{"compound": "glassy 87.6SnO2·12.4Al2O3", "method": "DFT (r2SCAN)", "remark": "a learned potential made the glass", "static relative permittivity εr": 14.875}
{"compound": "amorphous Si57H43 at 1.706 g/cm³", "method": "DFT (r2SCAN)", "remark": "a learned potential made the glass", "static relative permittivity εr": 8.488}
{"compound": "amorphous Zn38Ge30W20In12 oxide", "method": "DFT (r2SCAN)", "remark": "a learned potential made the glass", "static relative permittivity εr": 10.7}
{"compound": "amorphous Ta75La19Zn6 oxide", "method": "DFT (r2SCAN)", "remark": "a learned potential made the glass", "static relative permittivity εr": 18.512}
{"compound": "amorphous Si64Al36 oxynitride with 52% N", "method": "DFT (r2SCAN)", "remark": "a learned potential made the glass", "static relative permittivity εr": 7.676}
{"compound": "glassy 47.5ZrO2·26.5TiO2·10.5Sc2O3·15.5HfO2", "method": "DFT (r2SCAN)", "remark": "a learned potential made the glass", "static relative permittivity εr": 25.186}
{"compound": "glassy Zr0.69Hf0.25La0.06O1.408N0.374", "method": "DFT (r2SCAN)", "remark": "a learned potential made the glass", "static relative permittivity εr": 23.441}
{"compound": "amorphous Hf58Y33Si9 oxynitride with 22% N", "method": "DFT (r2SCAN)", "remark": "a learned potential made the glass", "static relative permittivity εr": 19.7}